First-principles data

| Compound | Symmetry | Case | Method | Result |
|---|---|---|---|---|
| La2RhIrGa | P4/nmm | 193Ir Mössbauer spectrum | DFT-r2SCAN | Ir IS vs. Ir metal 3.48 mm/s |
| AgIrNSr2 | No. 123 | Ir-193 Mossbauer data | DFT-r2SCAN | Ir IS vs. Ir metal 1.51 mm/s |
| IrMg4RuSi2 | No. 187 | Ir-193 Mossbauer data | DFT-r2SCAN | Ir IS vs. Ir metal 0.81 mm/s |
| Co3Ir2Ni4 | No. 12 | Ir-193 Mossbauer data | DFT-r2SCAN | Ir IS vs. Ir metal 0.82 mm/s |
| IrSeTe | No. 156 | Ir-193 Mossbauer data | r2SCAN+rVV10 | Ir IS vs. Ir metal -0.35 mm/s |
| TaCrIr2 | I4/mmm | 193Ir Mössbauer spectrum | DFT-r2SCAN | Ir IS vs. Ir metal 0.94 mm/s |
| InIr4Y | No. 216 | Ir-193 Mossbauer data | DFT-r2SCAN | Ir IS vs. Ir metal 0.54 mm/s |
| Ga3Ir2La | No. 63 | Ir-193 Mossbauer data | DFT-r2SCAN | Ir IS vs. Ir metal -0.30 mm/s |
| MgIn2IrO6 | R3 | 193Ir Mössbauer spectrum | DFT-r2SCAN | Ir IS vs. Ir metal -1.10 mm/s |
| Br6CdCsIr | No. 149 | Ir-193 Mossbauer data | r2SCAN+rVV10 | Ir IS vs. Ir metal -1.95 mm/s |
| MgIrZn4 | P6/mmm | 193Ir Mössbauer spectrum | DFT-r2SCAN | Ir IS vs. Ir metal -0.72 mm/s |
| GaHf2Ir | No. 11 | Ir-193 Mossbauer data | DFT-r2SCAN | Ir IS vs. Ir metal 2.04 mm/s |
| BiIrSb | No. 14 | Ir-193 Mossbauer data | DFT-r2SCAN | Ir IS vs. Ir metal -0.57 mm/s |
| ScIrPdGa | F-43m | 193Ir Mössbauer spectrum | DFT-r2SCAN | Ir IS vs. Ir metal 0.49 mm/s; Ir quadrupole splitting 0.00 mm/s |
| IrNiRuTa | No. 47 | Ir-193 Mossbauer data | DFT-r2SCAN | Ir IS vs. Ir metal 1.15 mm/s |
| Ga4Ir2Rh | No. 139 | Ir-193 Mossbauer data | DFT-r2SCAN | Ir IS vs. Ir metal -0.77 mm/s |
| Ag2IrMg3 | No. 65 | Ir-193 Mossbauer data | DFT-r2SCAN | Ir IS vs. Ir metal -0.03 mm/s |
| CaIr2ScTi | No. 119 | Ir-193 Mossbauer data | DFT-r2SCAN | Ir IS vs. Ir metal 2.80 mm/s |
| BIr4Mg8 | No. 227 | Ir-193 Mossbauer data | DFT-r2SCAN | Ir IS vs. Ir metal 1.04 mm/s |
| IrRu3Y2 | No. 166 | Ir-193 Mossbauer data | DFT-r2SCAN | Ir IS vs. Ir metal 1.53 mm/s |
| IrRbRhSb2 | No. 119 | Ir-193 Mossbauer data | r2SCAN+rVV10 | Ir IS vs. Ir metal -0.66 mm/s |
| FeIrPt2 | Cmmm | 193Ir Mössbauer spectrum | DFT-r2SCAN | Ir IS vs. Ir metal -0.29 mm/s |